Simulation summary

Calculations on orthorhombic HfTiMo₂Si₄ (space group Pmm2, #25) with PET-OMat-S (machine-learned potential) yield a cell volume V of 124.7 Å³ and a number of formula units Z of 1.
Calculations on orthorhombic Sn(OH)Br (space group Pnma, #62) with r2SCAN+rVV10 yield a unit-cell volume (Z = 4) of 295.4 Å³ and a volume per atom of 18.46 Å³.
With DFT (PBEsol), we obtain for cubic Ti₃Pt (space group Pm3̄n, #223) a unit cell volume (8 atoms) of 123.7 Å³ and a volume per atom of 15.47 Å³.
Calculations on trigonal LaIrI (space group P3̄m1, #164) with r2SCAN+rVV10 yield a unit cell volume (Z = 2) of 190.6 Å³.
With DFT (r2SCAN), we obtain for tetragonal Y₂Ti₂Ge₂C (space group I4/mmm, #139) a unit cell volume (Z = 2) of 261.5 Å³ and a volume per atom of 18.68 Å³.
With r2SCAN+rVV10, we obtain for orthorhombic Mg₃TeSe₂ (space group Immm, #71) a unit-cell volume (12 atoms) of 266.5 Å³.
Calculations on CsLaO2 (space group R-3m) with DFT (r2SCAN) yield a unit cell volume (hexagonal axes, 12 atoms) of 254.6 Å³.
With rev-vdW-DF2, we obtain for rutile HfO₂ a cell volume of 73.98 Å³, a number of atoms in the cell of 6 and a volume per atom of 12.33 Å³.
Calculations on Mg2SSe (space group Pmn21) with DFT (PBEsol) yield a cell volume (8 atoms) of 193.9 Å³ and a volume per atom of 24.24 Å³.
With DFT (PBE), we obtain for rhombohedral HfTaV₄ (space group R3̄m, #166) a conventional cell volume (hexagonal axes) of 569.2 Å³ and a number of atoms in the cell of 36.
Calculations on orthorhombic KTaO₃ (space group Cmcm, #63) with DFT (LDA) yield a conventional cell volume of 376.9 Å³, a number of formula units Z of 4 and a volume per atom of 18.84 Å³.
With DFT (r2SCAN), we obtain for Na2ZnPbSn4 (space group Cc) a unit cell volume of 927.7 Å³ and a number of formula units Z of 4.